Calculated properties

Q: What does r2SCAN+rVV10 give for melt-quenched amorphous As47Se53 (remark: a learned potential made the glass; this method failed its lab check; its conductivities tend to be low)?
A: The Allen-Feldman thermal conductivity (100 K) is 0.133 W/(m K), the Allen-Feldman thermal conductivity (150 K) is 0.142 W/(m K), the Allen-Feldman thermal conductivity (200 K) is 0.146 W/(m K), the Allen-Feldman thermal conductivity (250 K) is 0.148 W/(m K), the Allen-Feldman thermal conductivity (400 K) is 0.151 W/(m K) and the Allen-Feldman thermal conductivity (500 K) is 0.152 W/(m K).

Task: estimate the r2SCAN+rVV10 result for melt-quenched amorphous 52.7In2O3-32.1SnO2-15.3ZnO (mol%) (remark: a learned potential made the glass; this method failed its lab check; its conductivities tend to be low).
Answer: Allen-Feldman thermal conductivity (100 K) 0.444 W/(m K), Allen-Feldman thermal conductivity (150 K) 0.581 W/(m K), Allen-Feldman thermal conductivity (200 K) 0.675 W/(m K), Allen-Feldman thermal conductivity (250 K) 0.740 W/(m K), Allen-Feldman thermal conductivity (400 K) 0.838 W/(m K) and Allen-Feldman thermal conductivity (500 K) 0.867 W/(m K)

Task: estimate the r2SCAN+rVV10 result for amorphous As17Ag10S73 (remark: a learned potential made the glass; this method failed its lab check; its conductivities tend to be low).
Answer: Allen-Feldman thermal conductivity (100 K) 0.162 W/(m K), Allen-Feldman thermal conductivity (150 K) 0.175 W/(m K), Allen-Feldman thermal conductivity (200 K) 0.180 W/(m K), Allen-Feldman thermal conductivity (250 K) 0.183 W/(m K), Allen-Feldman thermal conductivity (400 K) 0.186 W/(m K) and Allen-Feldman thermal conductivity (500 K) 0.187 W/(m K)

Q: What does r2SCAN+rVV10 give for amorphous Sb17Te47Se36 (remark: a learned potential made the glass; this method failed its lab check; its conductivities tend to be low)?
A: The Allen-Feldman thermal conductivity (600 K) is 0.152 W/(m K).

Q: What does r2SCAN+rVV10 give for amorphous Si93Ti7 oxide (remark: a learned potential made the glass; the cells have voids; this method failed its lab check; its conductivities tend to be low)?
A: The Allen-Feldman thermal conductivity (600 K) is 1.11 W/(m K).

Q: What does r2SCAN+rVV10 give for melt-quenched amorphous 40PbO–60TeO2 (mol%) (remark: a learned potential made the glass; this method failed its lab check; its conductivities tend to be low)?
A: The Allen-Feldman thermal conductivity (600 K) is 0.436 W/(m K).

Task: estimate the r2SCAN+rVV10 result for amorphous Si57Al38B5 oxide (remark: a learned potential made the glass; this method failed its lab check; its conductivities tend to be low).
Answer: Allen-Feldman thermal conductivity (100 K) 0.450 W/(m K), Allen-Feldman thermal conductivity (150 K) 0.635 W/(m K), Allen-Feldman thermal conductivity (200 K) 0.766 W/(m K), Allen-Feldman thermal conductivity (250 K) 0.862 W/(m K), Allen-Feldman thermal conductivity (400 K) 1.03 W/(m K) and Allen-Feldman thermal conductivity (500 K) 1.09 W/(m K)

Q: What does r2SCAN+rVV10 give for amorphous Ge33Se51Te16 (remark: a learned potential made the glass; this method failed its lab check; its conductivities tend to be low)?
A: The Allen-Feldman thermal conductivity (100 K) is 0.131 W/(m K), the Allen-Feldman thermal conductivity (150 K) is 0.139 W/(m K), the Allen-Feldman thermal conductivity (200 K) is 0.143 W/(m K), the Allen-Feldman thermal conductivity (250 K) is 0.145 W/(m K), the Allen-Feldman thermal conductivity (400 K) is 0.148 W/(m K) and the Allen-Feldman thermal conductivity (500 K) is 0.148 W/(m K).